At the PET-OMAD-S (machine-learned potential) level, α-Pb3V2O8 (C2) shows a conventional cell volume of 387.7 Å³, a number of formula units Z of 2 and a volume per atom of 14.91 Å³. According to MACE-MPA-0 (machine-learned potential), Sn3C2Ge (P3m1) has a conventional cell volume (12 atoms) of 240.0 Å³. According to PBE+D3(BJ), RbK5I6 (C2/m) has a conventional cell volume of 1048 Å³ and a number of atoms in the cell of 24. At the DFT-r2SCAN level, rock-salt lanthanum monosulfide (Fm-3m) shows a conventional cell volume (Z = 4) of 204.0 Å³ and a volume per atom of 25.50 Å³. At the SevenNet-0 (machine-learned potential) level, Sr2ZrPbO6 (P4mm) shows a conventional cell volume of 154.4 Å³, a number of formula units Z of 1 and a volume per atom of 15.44 Å³. According to DFT-PBEsol, Zn2Ni12CuAg (Cmmm) has a conventional cell volume (32 atoms) of 355.3 Å³. At the DFT-r2SCAN level, Ba3CS (P4/nmm) shows a conventional cell volume (40 atoms) of 1635 Å³ and a volume per atom of 40.87 Å³. According to DFT-r2SCAN, Cu2MnSiS3Se (Cm) has a conventional cell volume (Z = 2) of 305.7 Å³.